Simulation summary

Gd2IrO6 (space group P212121) by r2SCAN meta-GGA -> average self-force constant of Gd 191 N/m, average self-force constant of Ir 741 N/m, average self-force constant of O 199 N/m
Pt$_2$AuBi$_4$ (space group Fd-3m) by r2SCAN+rVV10 -> calculated band gap including spin-orbit coupling 0.00 eV
Y$_6$PtZn$_5$ (space group Cmmm) by r2SCAN meta-GGA -> average Bader charge of Y 1.54 e, average Bader charge of Pt -2.39 e, average Bader charge of Zn -1.37 e
Sr2Zn4In3Ga (space group P-4m2) by r2SCAN meta-GGA -> n(Ga 4s) per atom summed over filled states 1.5, barycentre of the filled part of the Ga 4s band referenced to the Fermi energy -5.87 eV, n(Ga 4p) per atom summed over filled states 2.8, barycentre of the filled part of the Ga 4p band referenced to the Fermi energy -2.58 eV
Ta$_5$W$_3$N$_8$ (space group C2/m) by HSE06 hybrid DFT -> calculated E$_g$ 0.00 eV
NaAlTe$_2$ (space group I-42d) by HSE06+D3 -> net magnetic moment μ 0.00 Bohr magnetons per atom
YZr3Al8 (space group P3m1) by r2SCAN meta-GGA -> real part ε$_1$ of the complex permittivity for 633 nm light 5.0, imaginary dielectric function ε$_2$(633 nm) 26
CdPoI (space group C2/m) by r2SCAN+rVV10 -> electron affinity E$_{EA}$ of the free-standing monolayer 3.75 eV, monolayer thickness excluding van der Waals radii 4.06 Å, layer-to-layer distance in the crystal 6.39 Å, minimum interlayer atom–atom distance 3.63 Å
ErAgTe$_2$ (space group P-42$_1$m) by r2SCAN+rVV10 and r2SCAN (remark: signs depend on the cell's orientation) -> piezoelectric strain coefficient d$_{14}$ -3.5 pC/N, piezoelectric strain coefficient d$_{36}$ -13.8 pC/N
Sc3GaO (space group Pm-3m) by r2SCAN meta-GGA -> average atomic basin volume of scandium from Bader analysis 12.2 Å^3, average atomic basin volume of gallium from Bader analysis 33.3 Å^3, average atomic basin volume of oxygen from Bader analysis 11.6 Å^3
Li$_2$CePaSe$_4$ (space group P2/m) by r2SCAN meta-GGA -> bare plasma frequency ω$_{pl}$ 0.76 eV, rms Fermi velocity ⟨v_F²⟩^(1/2) 1.52 ×10⁵ m/s, ρ$_{0λ}$ product 146 ×10⁻¹⁶ Ω m², ħω_p,min 0.68 eV, highest plasma frequency ω$_p$ in any direction 0.80 eV, resistivity scaling figure of merit ρλ for the best axis 123 ×10⁻¹⁶ Ω m²
Na2MgSbBr (space group P4/nmm) by optB86b-vdW -> calculated lowest direct bandgap 1.19 eV
FeAl$_6$ (space group Cmcm) by r2SCAN meta-GGA -> SC gap 0.13 meV, London magnetic penetration depth 73 nm, coherence length 470 nm, phonon-enhanced Sommerfeld coefficient 8.4 mJ/(K² mol of formula units), N(E$_F$) for both spins 0.35 per eV per atom, intraband plasma frequency Ω$_p$ 3.3 eV
ordered Si$_{0.5}$Ge$_{0.25}$Sn$_{0.25}$ (space group Pmm2), biaxially strained by +4.5% in the (001) plane, cell otherwise fixed by GFN1-xTB (tight binding) (remark: without LO-TO splitting) -> maximum zone-center phonon frequency (no LO-TO splitting) 363 cm^-1
Mg2Ag6Al (space group P42/mnm) by r2SCAN meta-GGA -> distance between the nearest silver and aluminum atoms 2.69 Å, distance between the nearest magnesium and silver atoms 2.79 Å
MnCoRuSn (space group F-43m) by r2SCAN meta-GGA -> real part ε$_1$ of the complex permittivity for 633 nm light 10, imaginary dielectric function ε$_2$(633 nm) 23